Simulation summary

PET-OMat-S (machine-learned potential) predicts that WTiCN (P2/m) has a volume of the conventional unit cell (Z = 2) of 80.16 Å³ and a volume per atom of 10.02 Å³. DFT (r2SCAN) gives KPrSiSe4 (P21) a unit cell volume of 412.9 Å³ and a number of atoms in the cell of 14. DFT (LDA) gives Mg2Bi3As (C2) a cell volume V (12 atoms) of 353.6 Å³. r2SCAN+rVV10 gives MnSnI4 (P2/c) a unit cell volume (Z = 2) of 447.7 Å³ and a volume per atom of 37.31 Å³. PET-OMat-S (machine-learned potential) gives Hf8Al3Ge (P422) a volume of the unit cell (Z = 1) of 241.1 Å³. PET-OMAD-S (machine-learned potential) predicts that KLaTi2O6 (Fm-3m) has a conventional cell volume (40 atoms) of 473.3 Å³ and a volume per atom of 11.83 Å³. r2SCAN0 predicts that α-cadmium arsenide (I4_1/acd) has a volume of the conventional unit cell of 4106 Å³ and a number of formula units Z of 32. r2SCAN+rVV10 predicts that Hf2WSe4Te2 (P3m1) has a unit cell volume (Z = 1) of 227.5 Å³ and a volume per atom of 25.28 Å³. DFT-PBE gives HfV3O8 (Immm) a unit cell volume of 255.6 Å³, a number of atoms in the cell of 24 and a volume per atom of 10.65 Å³. GFN1-xTB (tight binding) predicts that Ge7C (Pmm2) has a cell volume (8 atoms) of 169.1 Å³ and a volume per atom of 21.13 Å³. r2SCAN+D3(BJ) gives Na3H2At (I4/mmm) a cell volume V of 243.1 Å³ and a number of formula units Z of 2. DFT (r2SCAN) predicts that NaTaTeS (R3m) has a cell volume V (hexagonal axes, Z = 3) of 253.3 Å³ and a volume per atom of 21.11 Å³. PET-OMat-S (machine-learned potential) predicts that WTi3Si4 (Pmm2) has a unit cell volume (8 atoms) of 119.1 Å³. PET-OMat-S (machine-learned potential) predicts that MnP-type nickel monosilicide (Pnma) has a unit-cell volume (Z = 4) of 96.92 Å³ and a volume per atom of 12.12 Å³. DFT (r2SCAN) gives Ba4Sr2Y3Sb3O18 (P1) a unit cell volume (Z = 1) of 441.3 Å³ and a volume per atom of 14.71 Å³. SevenNet-0 (machine-learned potential) predicts that Cr7Al (I4/mmm) has a unit cell volume of 191.9 Å³ and a number of atoms in the cell of 16. DFT-PBEsol gives HfZr3Se8 (P-43m) a unit cell volume of 278.0 Å³, a number of formula units Z of 1 and a volume per atom of 23.17 Å³. DFT (r2SCAN) predicts that FrCu3S2 (P-3m1) has a cell volume (6 atoms) of 170.1 Å³. vdW-DF-C09 gives YPd2Ge2 (I4/mmm) a unit cell volume (10 atoms) of 180.6 Å³. DFT (r2SCAN) gives Ca3Cd4Si2 (Imm2) a unit cell volume (Z = 4) of 847.1 Å³ and a volume per atom of 23.53 Å³. SevenNet-l3i5 (machine-learned potential) predicts that CaZnO2 (P3m1) has a volume of the unit cell (8 atoms) of 121.1 Å³. DFT-PBE predicts that ordered In0.4Ga0.2Al0.4N (Cm) has a conventional cell volume (20 atoms) of 256.3 Å³. DFT-PBEsol gives ZnAg6Al (P-6m2) a unit cell volume of 128.5 Å³ and a number of formula units Z of 1. r2SCAN+D4 predicts that MgZnCd5O7 (Cm) has a unit-cell volume of 412.0 Å³ and a number of atoms in the cell of 28. r2SCAN+rVV10 gives K2TaMo5S6 (Pm) a cell volume of 292.6 Å³ and a number of atoms in the cell of 14. DFT (r2SCAN) gives SrY4Mg5 (P4/mmm) a unit cell volume of 293.4 Å³, a number of atoms in the cell of 10 and a volume per atom of 29.34 Å³. EAM (force field) predicts that MoAu5 (Cmmm) (remark: not the ground state) has a volume of the conventional unit cell of 205.6 Å³ and a number of atoms in the cell of 12. OFR2 gives V6CrFe (P4/mmm) a unit cell volume of 98.02 Å³, a number of atoms in the cell of 8 and a volume per atom of 12.25 Å³. r2SCAN+rVV10 predicts that Cs2KTlAs2 (Ibam) has a unit-cell volume of 880.1 Å³, a number of formula units Z of 4 and a volume per atom of 36.67 Å³. DFT-PBE predicts that Fe4Co3Ni (Im-3m) has a cell volume (16 atoms) of 183.6 Å³ and a volume per atom of 11.48 Å³. r2SCAN+D4 predicts that Ag5PO4Te (P4/nmm) has a volume of the conventional unit cell (22 atoms) of 354.2 Å³. DFT (r2SCAN) gives Na3Cd2SbO6 (C2/m) a conventional cell volume (24 atoms) of 301.4 Å³.